Computed values

scheelite-type thorium germanate, at 300 K by r²SCAN -> a-axis phonon thermal conductivity κ_ph 9.2 W m-1 K-1, LTC along the b-axis 9.2 W m-1 K-1, LTC along the c-axis 7.6 W m-1 K-1
Rb2TlBi [P2_1/m] by r2SCAN+rVV10 -> rms displacement of Bi along the a axis at 298 K 0.179 Å, root mean square displacement (RMSD) of Bi along the crystallographic b axis at 298 K 0.150 Å, u_rms of Bi along c at 298 K 0.178 Å
La3Au2Al4 [C2/m] by r²SCAN -> width of the photon-energy range with hyperbolic dispersion 0.00 eV, average interband ε₂ between 800 and 2500 nm 36
LiMoO2 [Cmc2_1] by r2SCAN+U -> K_0 108 GPa
Pd4TeS [P-3m1], 2 + 2 superlattice by r²SCAN -> D(E) averaged from about 0.4 eV below to about 0.4 eV above E_F 0.514 states/eV per atom
Cd3Al3Sb3SO2 [Cm] by HSEsol -> volume per atom 23.3 Å3/atom
rock-salt SrSe [Fm-3m], N on Se's site by HSE06 -> (+2/+1) thermodynamic transition level above the valence band edge 0.55 eV, (+2/+1) thermodynamic transition level below the conduction band edge 2.51 eV, (+1/0) thermodynamic transition level above the valence band edge 0.67 eV, (+1/0) thermodynamic transition level below the conduction band edge 2.40 eV, (0/−1) thermodynamic transition level above the valence band edge 1.52 eV, (0/−1) thermodynamic transition level below the conduction band edge 1.55 eV
Ni7Co2O9 [Fm-3m] by r²SCAN -> magnetization M 0.00 Bohr magnetons per atom
SbSeCl [P2_1/m], ultrathin sheet, 3 layers by HSE12s -> theoretical bandgap energy 1.50 eV
Ag2Au8Bi [C2/m] by r²SCAN -> density of states at the Fermi energy 0.26 per eV per atom
zinc-blende indium phosphide [F-43m], S–Mg complex (S_P–Mg_In) by HSE06 -> binding energy E_b (positive if bound) for Mg_In^-1 + S_P^+1 ⇌ (Mg_In–S_P)^0 0.61 eV
CuTi3Sn2(PO4)6 [P1] by r2SCAN+U -> unsigned on-site spin magnetic moment (Cu, w/ SOC) 0.78 Bohr magnetons, net spin moment μ_S from a spin-orbit calculation 1.00 μB per formula unit